Calculated properties

When orthorhombic Ag₃SeF₂ (space group Immm, no. 71) is calculated with LDA, the volume of the unit cell is 187.7 Å³, the number of atoms in the cell is 12 and the volume per atom is 15.65 Å³. When monoclinic Si₃Ge (space group C2, no. 5) is calculated with MACE-MPA-0 (machine-learned potential), the volume of the unit cell is 448.7 Å³ and the number of formula units Z is 6. We ran PBEsol on FeAs2 (space group Pnnm) and found that its volume of the unit cell (Z = 2) is 87.98 Å³. When L21 Ni₂TiGa is calculated with PBEsol, the volume of the unit cell is 196.2 Å³ and the number of formula units Z is 4. We ran r2SCAN on tetragonal Cr₂As (space group P4/nmm, no. 129) (remark: doubtful) and found that its volume of the unit cell (Z = 2) is 89.93 Å³. We ran HSE06 on Al11As7Te6 (space group F-43m) and found that its volume of the unit cell is 5213 Å³ and its number of atoms in the cell is 192. When orthorhombic ZrWCu₆ (space group Pmm2, no. 25) is calculated with PBE, the volume of the unit cell (8 atoms) is 110.0 Å³. We ran r2SCAN on TiCoSi (space group Pnma) and found that its volume of the unit cell (Z = 4) is 153.6 Å³ and its volume per atom is 12.80 Å³. We ran TPSS on orthorhombic ordered Hf₀.₂₅Ti₀.₇₅O₂ (space group Immm, no. 71) and found that its volume of the unit cell is 266.8 Å³ and its number of atoms in the cell is 24. We ran AM05 on zincblende AlAs and found that its volume of the unit cell (Z = 4) is 184.1 Å³ and its volume per atom is 23.02 Å³. When cubic Cr₄Al₁₃Si₄ (space group F4̄3m, no. 216) is calculated with r2SCAN, the volume of the unit cell (84 atoms) is 1273 Å³. We ran r2SCAN on Ga4Al4P3As5 (space group Cm) and found that its volume of the unit cell is 700.6 Å³ and its number of formula units Z is 2. We ran vdW-DF-cx on tetragonal Cu₂Ag (space group I4/mmm, no. 139) and found that its volume of the unit cell is 80.18 Å³ and its number of formula units Z is 2. We ran PBEsol on tetragonal CoNiCuAl₃ (space group P4mm, no. 99) and found that its volume of the unit cell (Z = 1) is 71.73 Å³. We ran AM05 on orthorhombic Ga₂SnGeS₆ (space group Fdd2, no. 43) and found that its volume of the unit cell is 3901 Å³ and its number of formula units Z is 16. We ran PET-OMAD-S (machine-learned potential) on Au3NbSe4 (space group P-43m) and found that its volume of the unit cell is 219.7 Å³, its number of atoms in the cell is 8 and its volume per atom is 27.46 Å³. When orthorhombic Ta₃N₅ (space group Cmcm, no. 63) is calculated with PBE, the volume of the unit cell is 416.7 Å³ and the number of formula units Z is 4. We ran PBEsol on TiPtCuAl (space group F-43m) and found that its volume of the unit cell is 225.7 Å³ and its number of formula units Z is 4. When orthorhombic FeCl₂ (space group Pnnm, no. 58) is calculated with r²SCAN+U, the volume of the unit cell (6 atoms) is 127.3 Å³. When monoclinic SrCuBiTe₃ (space group P2₁/m, no. 11) is calculated with r2SCAN, the volume of the unit cell is 386.5 Å³ and the number of atoms in the cell is 12. We ran r2SCAN on tetragonal Ba₂Lu₂O₅ (space group P4/mmm, no. 123) and found that its volume of the unit cell is 154.5 Å³ and its number of atoms in the cell is 9. When cubic KLaTi₂O₆ (space group Fm3̄m, no. 225) is calculated with PBEsol, the volume of the unit cell (40 atoms) is 469.7 Å³ and the volume per atom is 11.74 Å³. We ran PET-OMat-S (machine-learned potential) on BaCuCoF6 (space group C2) and found that its volume of the unit cell is 291.0 Å³ and its number of atoms in the cell is 18. We ran PBEsol on triclinic FeCoCl₃I (space group P1, no. 1) and found that its volume of the unit cell is 171.6 Å³, its number of atoms in the cell is 6 and its volume per atom is 28.61 Å³.